Calculated properties

Tl5V3Cl12 (P-62m) | r2SCAN+U+rVV10 | formation energy from the elements -1.4 eV per atom
KTP-type RTP | r2SCANh | formation energy from the elements -2.9 eV per atom
LuCoC2 (Amm2) | r2SCAN meta-GGA | formation energy from the elements -0.4 eV per atom
HfNb (P21/m) | r2SCAN meta-GGA | formation energy from the elements 0.1 eV per atom
Au5GaSn4 (P1) | r2SCAN meta-GGA | formation energy from the elements -0.1 eV per atom
AgAuCdO2 (C2/c) | DFT-LDA (remark: doubtful: it includes the strain energy of another functional's geometry) | formation energy from the elements -0.4 eV per atom
ordered ScTe0.5Se0.5 (R3m) | PET-OMAD-S (machine-learned potential) | formation energy from the elements -1.5 eV per atom
NaZr2PTe2 (R-3m) | MACE-MPA-0 (machine-learned potential) | formation energy from the elements -1.2 eV per atom
La2CuGaAl6 (P4mm) | WC | formation energy from the elements -0.5 eV per atom
Cs2OsCl4F2 (I4/mmm) | r2SCAN+rVV10 | formation energy from the elements -1.9 eV per atom
Cs2ThBr6 (P-3m1) | r2SCAN+rVV10 | formation energy from the elements -2.1 eV per atom
cesium dibromoiodate(I) (P63/mmc) | HSE06+D3 | formation energy from the elements -1.0 eV per atom
Pd3S2 (C2/c) | r2SCAN meta-GGA | formation energy from the elements -0.3 eV per atom
Ti3Nb2AlRu6 (C2/m) | GAM | formation energy from the elements -0.6 eV per atom
ScSi (I41/amd), no spin | r2SCAN meta-GGA | formation energy from the elements -0.8 eV per atom
C18H12Br2MnN6 (P-1) | r2SCAN+rVV10 | formation energy from the elements -0.1 eV per atom
InCrCl4 (C2/c) | r2SCAN+U+rVV10 | formation energy from the elements -1.2 eV per atom
V5NiRu6 (Immm) | r2SCAN meta-GGA | formation energy from the elements -0.3 eV per atom
RuAuF6 (R-3m) | DFT (PBEsol) | formation energy from the elements -1.3 eV per atom
Rb2KScH6 (Fm-3m) | r2SCAN meta-GGA | formation energy from the elements -0.4 eV per atom
Sb2As5P5 (Pc), 2/2 superlattice | r2SCAN meta-GGA (remark: doubtful: it includes the strain energy of another functional's geometry) | formation energy from the elements 0.1 eV per atom
RbCuScBr6 (P1) | r2SCAN+rVV10 | formation energy from the elements -1.4 eV per atom
Sc4MgPdZn2 (R-3m) | r2SCAN meta-GGA | formation energy from the elements -0.4 eV per atom
La7Te (Cmcm) | r2SCAN meta-GGA | formation energy from the elements -0.4 eV per atom